Computed values

Er2 O7 Ti2 in Fd-3m
functional: r2SCANh
conventional cell volume: 1001 Å³
number of formula units Z: 8

HgZnTe2 in P3m1
functional: Stillinger-Weber (force field)
conventional cell volume: 123.5 Å³
number of atoms in the cell: 4

Al1 Cu2 In1 Se4 in I-4
functional: PET-OMat-S (machine-learned potential)
conventional cell volume (16 atoms): 379.5 Å³

zinc-blende CdS in F-43m
functional: r2SCAN meta-GGA
conventional cell volume (8 atoms): 202.7 Å³

C2 Hf1 Ti1 in R-3m
functional: GGA-PBE
conventional cell volume (hexagonal axes): 136.7 Å³
number of formula units Z: 3

Li1 N1 O1 Sn1 in Pca21
functional: MACE-MPA-0 (machine-learned potential)
conventional cell volume (Z = 4): 216.0 Å³
volume per atom: 13.50 Å³

O6 Pb2 Ti1 Zr1 in Amm2
functional: MACE-MPA-0 (machine-learned potential)
remark: doubtful: it relaxed to a cell whose proportions differ from the given one's by over 8%
conventional cell volume: 297.6 Å³
number of atoms in the cell: 20

alpha-quartz-type GaAsO4 in P3121
functional: r2SCAN0
conventional cell volume: 247.0 Å³
number of formula units Z: 3

Al1 Co4 Ga5 Ir2 in I4/mmm
functional: SevenNet-l3i5 (machine-learned potential)
conventional cell volume: 304.7 Å³
number of formula units Z: 2

Ta2CoSi2 in C2/m
functional: r2SCAN meta-GGA
conventional cell volume (20 atoms): 278.6 Å³

BaPdAs in P-6m2
functional: GGA-PBEsol
conventional cell volume: 75.89 Å³
number of formula units Z: 1
volume per atom: 25.30 Å³

In5AlP6 in Cm
functional: GGA-PBEsol
conventional cell volume (Z = 2): 587.6 Å³

As1 Ba1 Pd2 Sb1 in I4mm
functional: r2SCAN+rVV10
conventional cell volume: 227.1 Å³
number of formula units Z: 2

Pd1 Pt5 in P4/mmm
functional: PET-OMat-S (machine-learned potential)
conventional cell volume: 93.31 Å³
number of formula units Z: 1
volume per atom: 15.55 Å³

As6 Hf4 Pb1 Si1 in I-42m
functional: r2SCAN meta-GGA
conventional cell volume (24 atoms): 468.4 Å³

Ba1 Hf1 Li2 O8 Si2 in C2/m
functional: HSE06 hybrid DFT
conventional cell volume: 361.5 Å³
number of atoms in the cell: 28